PtMo (space group Pmma) by vdW-DF2 -> volume of the unit cell (4 atoms) 66.68 Å³
AlGa$_{2}$NSb$_{2}$ (space group P3m1) by PBE -> volume of the unit cell (6 atoms) 141.8 Å³
WFe$_{2}$Cu$_{2}$S$_{5}$ (space group P2$_{1}$/c) by r2SCAN+rVV10 -> volume of the unit cell (Z = 8) 1349 Å³, volume per atom 16.86 Å³
GaCu$_{2}$Ti (space group P6$_{3}$/mmc) by SevenNet-l3i5 (machine-learned potential) -> volume of the unit cell (8 atoms) 113.4 Å³
Al$_{2}$Sc$_{3}$Lu$_{3}$N (space group Fmm2) by r2SCAN -> volume of the unit cell 746.7 Å³, number of formula units Z 4
SnMn (space group P6$_{3}$/mmc) by r2SCAN -> volume of the unit cell (Z = 2) 83.16 Å³
AuB$_{3}$ (space group P$\bar{6}$m2) by r2SCAN+SOC -> volume of the unit cell (Z = 1) 37.60 Å³, volume per atom 9.401 Å³
HfNb2O5 (space group P-1) by r2SCAN -> volume of the unit cell (32 atoms) 436.8 Å³